tetragonal manganese cobalt phosphide (MnCoP2) (space group P4/mmm, no. 123), at 6 GPa by GGA-PBEsol → density of states N(E) averaged over approximately EF ± 0.4 eV 0.821 states/eV per atom, arithmetic mean of the Voigt and Reuss shear moduli 102.8 GPa, Young's modulus (Voigt–Reuss–Hill average) 272.7 GPa, Hill-averaged Poisson ratio 0.327, isotropic aggregate VP 7.484 km s⁻¹, transverse elastic wave velocity in the polycrystal 3.796 km s⁻¹
rhombohedral In4NAs2Sb (space group R3m, no. 160), neutral Sb on the In site (SbIn) (next to 1 As and 3 N), periodic cell with 32 atoms by r2SCAN meta-GGA → density of states N(E) averaged over approximately EF ± 0.4 eV 0.140 states/eV per atom
TaW3Se8 (space group P-6m2) by DFT-LDA → density of states N(E) averaged over approximately EF ± 0.4 eV 0.209 states/eV per atom
tetragonal yttrium boride (YB4) (space group P4/mbm, no. 127), Ga dopant on a B site (GaB) (site 1 of 3), sublattice concentration 1/32 by r2SCAN meta-GGA → density of states N(E) averaged over approximately EF ± 0.4 eV 0.120 states/eV per atom
Dy4Pt4BiSb3 (space group P-43m) by r2SCAN meta-GGA (remark: doubtful) → density of states N(E) averaged over approximately EF ± 0.4 eV 1.276 states/eV per atom
orthorhombic zirconium gallium carbide (Zr4GaC2) (space group Cmcm, no. 63), neutral Zr-site vacancy (VZr) (4-fold site), periodic cell with 42 atoms by DFT-LDA → density of states N(E) averaged over approximately EF ± 0.4 eV 0.545 states/eV per atom
tetragonal zirconium iridium nickel silicide (Zr2IrNi3Si4) (space group P-4m2, no. 115), Hf dopant on a Zr site (HfZr), sublattice concentration 1/8 by SCAN+rVV10 → density of states N(E) averaged over approximately EF ± 0.4 eV 0.379 states/eV per atom
orthorhombic Mg5Ag6Pb intermetallic (space group Immm, no. 71) by r2SCAN meta-GGA → density of states N(E) averaged over approximately EF ± 0.4 eV 0.253 states/eV per atom, arithmetic mean of the Voigt and Reuss shear moduli 24.00 GPa, Young's modulus (Voigt–Reuss–Hill average) 64.31 GPa, Hill-averaged Poisson ratio 0.340, isotropic aggregate VP 3.721 km s⁻¹, transverse elastic wave velocity in the polycrystal 1.832 km s⁻¹
triclinic Y5Ir2 intermetallic (space group P-1, no. 2) by r2SCAN meta-GGA → density of states N(E) averaged over approximately EF ± 0.4 eV 0.937 states/eV per atom
hexagonal ordered Hf0.5Ti0.5N (space group P6_3/mmc, no. 194), neutral Ti on the Hf site (TiHf), periodic cell with 32 atoms by HISS → density of states N(E) averaged over approximately EF ± 0.4 eV 0.079 states/eV per atom
orthorhombic palladium zinc silicide (Pd5Zn2Si) (space group Pbam, no. 55) by HSE06 hybrid DFT → density of states N(E) averaged over approximately EF ± 0.4 eV 0.213 states/eV per atom
monoclinic magnesium ruthenium cobalt antimonide (Mg2RuCoSb2) (space group C2/c, no. 15), Al dopant on a Co site (AlCo), sublattice concentration 1/4 by r2SCAN meta-GGA (remark: doubtful) → density of states N(E) averaged over approximately EF ± 0.4 eV 0.402 states/eV per atom, net magnetic moment of the simulation cell (spin only) 3.912 μ_B, highest spin moment of any atom 1.446 μ_B
rhombohedral vanadium cobalt silicide (VCo2Si3) (space group R3m, no. 160), Mn dopant on a Co site (Mn_Co) (next to 5 Si and 3 V), sublattice concentration 1/8 by r2SCAN meta-GGA → density of states N(E) averaged over approximately EF ± 0.4 eV 0.594 states/eV per atom
UMo6S8 (space group R-3), +2% biaxial strain in the (10-10) plane by SOGGA11 → density of states N(E) averaged over approximately EF ± 0.4 eV 0.493 states/eV per atom, electron spin polarization in an energy window around EF 71.28 %, highest spin moment of any atom 2.144 μ_B
C12H12Br4CuN2 (space group P-1), +0.8% biaxial strain in the (100) plane by DFT-LDA (remark: doubtful: a missing or small moment may come from starting with too little spin, or none) → density of states N(E) averaged over approximately EF ± 0.4 eV 0.096 states/eV per atom
trigonal Sn7Ge4Si (space group P3m1, no. 156), under biaxial strain of +0.8% in the (0001) plane by WC → density of states N(E) averaged over approximately EF ± 0.4 eV 0.120 states/eV per atom
trigonal AuNiBi2 intermetallic (space group P-3m1, no. 164) by GGA-PBEsol → density of states N(E) averaged over approximately EF ± 0.4 eV 0.503 states/eV per atom
cubic TeSe2 (space group Pa-3, no. 205) by PBEsol+D3+SOC → density of states N(E) averaged over approximately EF ± 0.4 eV 0.411 states/eV per atom
cubic cobalt silicide (Co2Si) (space group Fm-3m, no. 225) by optB86b-vdW → density of states N(E) averaged over approximately EF ± 0.4 eV 1.463 states/eV per atom
orthorhombic Ca6Pd2SbAu3 (space group Immm, no. 71) by r2SCAN meta-GGA → density of states N(E) averaged over approximately EF ± 0.4 eV 0.406 states/eV per atom, Γ-point frequency of the computational cell's topmost phonon branch 215.3 cm-1, E_mix (ref. Ca2PdAu and Ca2SbAu, both Fm-3m) 23.36 meV atom⁻¹
FeCo9Pd2 (space group P3m1) by r2SCAN meta-GGA → density of states N(E) averaged over approximately EF ± 0.4 eV 0.757 states/eV per atom, electron spin polarization in an energy window around EF -64.31 %, highest spin moment of any atom 2.956 μ_B
Au3InSb2 (space group Cmcm) by MS-B86bl → density of states N(E) averaged over approximately EF ± 0.4 eV 0.368 states/eV per atom
YLu (space group P-6m2), 1 + 1 superlattice by r2SCAN+SOC → density of states N(E) averaged over approximately EF ± 0.4 eV 1.551 states/eV per atom
tetragonal MgPd2Ga intermetallic (space group P4/mmm, no. 123) by optB86b-vdW (remark: doubtful) → density of states N(E) averaged over approximately EF ± 0.4 eV 0.365 states/eV per atom
tetragonal Ca4RhPd3 intermetallic (space group P4/mmm, no. 123), neutral Rh on the Pd site (RhPd) (site 2 of 3), periodic cell with 32 atoms by GGA-PBEsol → density of states N(E) averaged over approximately EF ± 0.4 eV 0.398 states/eV per atom
hexagonal CaYPd4In2 intermetallic (space group P-6m2, no. 187), W dopant on a Ca site (WCa), sublattice concentration 1/4 by GGA-PBEsol → density of states N(E) averaged over approximately EF ± 0.4 eV 0.550 states/eV per atom
hexagonal MnAu2Al intermetallic (space group P6_3/mmc, no. 194) by r2SCAN meta-GGA → density of states N(E) averaged over approximately EF ± 0.4 eV 0.254 states/eV per atom, electron spin polarization in an energy window around EF -2.27 %, highest spin moment of any atom 4.422 μ_B
Ti5SnIn2O2 (space group I4/mmm) by DFT-LDA → density of states N(E) averaged over approximately EF ± 0.4 eV 0.851 states/eV per atom
Mg2Ir3Zn3 (space group Amm2), neutral Ir vacancy (site 1 of 2), 24-atom cell by HISS → density of states N(E) averaged over approximately EF ± 0.4 eV 0.274 states/eV per atom
cubic ordered Hf0.25Zr0.75C (space group Pm-3m, no. 221) by GGA-PBEsol → density of states N(E) averaged over approximately EF ± 0.4 eV 0.155 states/eV per atom, arithmetic mean of the Voigt and Reuss shear moduli 175.9 GPa, Young's modulus (Voigt–Reuss–Hill average) 424.6 GPa, Γ-point frequency of the computational cell's topmost phonon branch 554.2 cm-1, E_mix (ref. ZrC and HfC, both Fm-3m) 3.411 meV atom⁻¹, Hill-averaged Poisson ratio 0.207
tetragonal Pt3Al (space group P4/mbm, no. 127), Ag dopant on a Pt site (AgPt) (site 2 of 3), sublattice concentration 1/24 by GGA-PBEsol → density of states N(E) averaged over approximately EF ± 0.4 eV 0.490 states/eV per atom
monoclinic Pt5PdCo5Ni intermetallic (space group Cm, no. 8) by r2SCAN meta-GGA (remark: doubtful: the cells may be in different spin or electronic states, so their differences needn't come from the stated change) → density of states N(E) averaged over approximately EF ± 0.4 eV 0.757 states/eV per atom